First-principles data

compound; symmetry; method; remark; result
K2ScTe2; P-3m1, trigonal; r2SCAN+rVV10; -; cell volume (10 atoms) 390.0 Å³
MgS2; Pnma, orthorhombic; r2SCAN; -; "volume of the conventional unit cell 239.0 Å³; number of formula units Z 4"
Tl4Bi; R-3m; r2SCAN; -; "unit cell volume (hexagonal axes) 460.5 Å³; number of formula units Z 3"
MgY3O; Pmmm, orthorhombic; rMS-RPBEl; -; "conventional cell volume 119.1 Å³; number of atoms in the cell 5"
NiLi2CuO4; P2/m, monoclinic; BEEF-vdW; -; "unit cell volume 71.83 Å³; number of atoms in the cell 8"
TiPtS4; P2/m; r2SCAN+D3(BJ); -; "unit-cell volume 114.6 Å³; number of atoms in the cell 6"
InAl3As3Bi; Cm, monoclinic; PBEsol; -; "conventional cell volume 420.8 Å³; number of atoms in the cell 16"
Ta5Mo10ZnGe5C12; P31m, trigonal; r2SCAN; -; "cell volume V 411.2 Å³; number of atoms in the cell 33"
In3SeS; P2/m, monoclinic; r2SCAN+SOC; -; "unit-cell volume 259.5 Å³; number of atoms in the cell 10"
Fe3Al; Fm-3m, cubic; r2SCAN; doubtful; "unit cell volume (Z = 4) 192.6 Å³; volume per atom 12.04 Å³"
PbSnBeSe3; P21/m; PBEsol; -; "cell volume V 311.2 Å³; number of formula units Z 2; volume per atom 25.94 Å³"
Ti2CuAl2; R3m; EAM (force field); -; "volume of the unit cell (hexagonal axes) 245.9 Å³; number of formula units Z 3"